Computed values

DFT-r2SCAN predicts that BaAg2Sn2 [I4/mmm] has a plasma frequency of 5.96 eV, a rms Fermi velocity of 9.05 ×10⁵ m/s, a resistivity times mean free path of 13.0 ×10⁻¹⁶ Ω m², a lowest plasma frequency of 3.92 eV, a highest plasma frequency of 6.76 eV and a resistivity times mean free path along best axis of 10.4 ×10⁻¹⁶ Ω m².
r2SCAN+U predicts that tetragonal Ruddlesden–Popper La4310 has a plasma frequency of 2.30 eV, a rms Fermi velocity of 4.89 ×10⁵ m/s, a resistivity times mean free path of 52.5 ×10⁻¹⁶ Ω m², a lowest plasma frequency of 0.41 eV, a highest plasma frequency of 2.81 eV and a resistivity times mean free path along best axis of 36.1 ×10⁻¹⁶ Ω m².
DFT-r2SCAN predicts that Ga2 Pt2 Sc1 Y1 [P-3m1] has a plasma frequency of 4.90 eV, a rms Fermi velocity of 6.10 ×10⁵ m/s, a resistivity times mean free path of 13.0 ×10⁻¹⁶ Ω m², a lowest plasma frequency of 4.68 eV, a highest plasma frequency of 5.32 eV and a resistivity times mean free path along best axis of 10.2 ×10⁻¹⁶ Ω m².
DFT-r2SCAN predicts that Cu7 Ge1 Zn4 [P-1] has a plasma frequency of 7.34 eV, a rms Fermi velocity of 10.3 ×10⁵ m/s, a resistivity times mean free path of 9.78 ×10⁻¹⁶ Ω m², a lowest plasma frequency of 6.76 eV, a highest plasma frequency of 7.92 eV and a resistivity times mean free path along best axis of 8.67 ×10⁻¹⁶ Ω m².
DFT-r2SCAN predicts that Ag2 Mg3 Y1 [C2/m] has a plasma frequency of 4.33 eV, a rms Fermi velocity of 5.32 ×10⁵ m/s, a resistivity times mean free path of 15.5 ×10⁻¹⁶ Ω m², a lowest plasma frequency of 3.52 eV, a highest plasma frequency of 5.41 eV and a resistivity times mean free path along best axis of 10.5 ×10⁻¹⁶ Ω m².
DFT-r2SCAN predicts that Co3Cu [R-3m] has a plasma frequency of 7.11 eV, a rms Fermi velocity of 5.48 ×10⁵ m/s, a resistivity times mean free path of 6.92 ×10⁻¹⁶ Ω m², a lowest plasma frequency of 6.46 eV, a highest plasma frequency of 7.42 eV and a resistivity times mean free path along best axis of 6.09 ×10⁻¹⁶ Ω m².
DFT-r2SCAN gives Cu6 Ge1 Zn8 [R-3] a plasma frequency of 5.88 eV, a rms Fermi velocity of 8.66 ×10⁵ m/s, a resistivity times mean free path of 13.2 ×10⁻¹⁶ Ω m², a lowest plasma frequency of 5.16 eV, a highest plasma frequency of 6.22 eV and a resistivity times mean free path along best axis of 12.3 ×10⁻¹⁶ Ω m².
DFT-r2SCAN gives TaW [Pm-3m] a plasma frequency of 8.06 eV, a rms Fermi velocity of 7.21 ×10⁵ m/s and a resistivity times mean free path of 6.22 ×10⁻¹⁶ Ω m².